formula	space group	method	result
TlNpBr4	C2/c, no. 15	r2SCAN+rVV10	cell volume (Z = 4) 865.7 Å³
ZnGaBS4	I-4, no. 82	r2SCANh	conventional cell volume (Z = 2) 251.3 Å³
β-copper(I) aluminate	-	OFR2	volume of the conventional unit cell (16 atoms) 174.7 Å³
Mg2ScTiIr2Zn2	P-4m2, no. 115	SOGGA	unit cell volume (Z = 1) 123.8 Å³